Simulation summary

We ran r2SCAN+rVV10 on C6H9N3O2 in P212121 and found that its energy above the convex hull is 140 meV atom⁻¹, its energy of cohesion is 4.70 eV/atom and its crystallographic density D$_x$ is 1.54 g/cc.
We ran r2SCAN+rVV10 on Hg6TiAs4Cl7 in Pa-3 and found that its energy above the convex hull is 0.0 meV atom⁻¹, its energy of cohesion is 2.54 eV/atom, its crystallographic density D$_x$ is 6.74 g/cc and its formation enthalpy with spin-orbit coupling is -0.830 eV/atom.
When La6PtO12 in R-3 is calculated with r2SCAN, the energy above the convex hull is 51 meV atom⁻¹, the energy of cohesion is 6.36 eV/atom, the crystallographic density D$_x$ is 6.63 g/cc and the formation enthalpy with spin-orbit coupling is -3.035 eV/atom.
We ran r2SCAN on HgCa$_3$F$_8$ in Pm-3m, cubic and found that its energy above the convex hull is 2 meV atom⁻¹, its energy of cohesion is 4.73 eV/atom, its crystallographic density D$_x$ is 4.79 g/cc and its formation enthalpy with spin-orbit coupling is -3.580 eV/atom.
When Na$_2$KRbO$_2$ in P-3m1, trigonal is calculated with r2SCAN, the energy above the convex hull is 63 meV atom⁻¹, the energy of cohesion is 2.75 eV/atom and the crystallographic density D$_x$ is 3.16 g/cc.
We ran r2SCAN+rVV10 on ScPuCl5 in C2/c and found that its energy above the convex hull is 94 meV atom⁻¹, its energy of cohesion is 4.43 eV/atom, its crystallographic density D$_x$ is 4.17 g/cc and its formation enthalpy with spin-orbit coupling is -2.323 eV/atom.
We ran r2SCAN on Ho$_2$OSeF$_2$ in P6$_3$/m, hexagonal (remark: 4f levels left out) and found that its energy above the convex hull is 0.0 meV atom⁻¹ and its crystallographic density D$_x$ is 8.24 g/cc.
We ran r2SCAN+U+rVV10 on C$_3$H$_7$NNiO$_7$ in P2$_1$2$_1$2$_1$, orthorhombic and found that its energy above the convex hull is 217 meV atom⁻¹ and its crystallographic density D$_x$ is 2.05 g/cc.
When MnBaS$_2$ in P4/nmm, tetragonal is calculated with r2SCAN+rVV10, the energy above the convex hull is 37 meV atom⁻¹, the energy of cohesion is 4.75 eV/atom and the crystallographic density D$_x$ is 4.35 g/cc. Experiment gives MnBaS2 (SrZnO2 type, Pnma) a density of 4.11 g/cm³ (pycnometry).
When CeCaLi$_6$O$_6$ in P-31c, trigonal is calculated with r2SCAN, the energy above the convex hull is 44 meV atom⁻¹, the energy of cohesion is 4.81 eV/atom and the crystallographic density D$_x$ is 3.40 g/cc.
We ran r2SCAN on O3-NaScO2 in R-3m and found that its energy above the convex hull is 0.0 meV atom⁻¹, its energy of cohesion is 5.81 eV/atom and its crystallographic density D$_x$ is 3.56 g/cc.
We ran r2SCAN+U on CaMn$_3$P$_4$O$_{14}$ in P2$_1$/c, monoclinic and found that its energy above the convex hull is 10 meV atom⁻¹ and its crystallographic density D$_x$ is 3.51 g/cc.
When CrAgRb$_2$S$_4$ in Fddd, orthorhombic is calculated with r2SCAN+rVV10, the energy above the convex hull is 70 meV atom⁻¹, the energy of cohesion is 3.51 eV/atom and the crystallographic density D$_x$ is 3.50 g/cc.
We ran r2SCAN+rVV10 on PaK$_5$Te$_5$ in C2/m, monoclinic and found that its energy above the convex hull is 56 meV atom⁻¹, its energy of cohesion is 3.35 eV/atom, its crystallographic density D$_x$ is 3.81 g/cc and its formation enthalpy with spin-orbit coupling is -1.177 eV/atom.
When K4Tb3HoS8 in R-3m is calculated with r2SCAN+rVV10, the energy above the convex hull is 0.0 meV atom⁻¹ and the crystallographic density D$_x$ is 4.29 g/cc.
When Sn$_3$Cs$_2$Se$_7$ in C2/c, monoclinic is calculated with r2SCAN+rVV10, the energy above the convex hull is 33 meV atom⁻¹, the energy of cohesion is 3.32 eV/atom, the crystallographic density D$_x$ is 3.64 g/cc and the formation enthalpy with spin-orbit coupling is -0.746 eV/atom. In the lab, it shows a density of 3.6 g/cm³ (monoclinic, single crystal, X-ray density).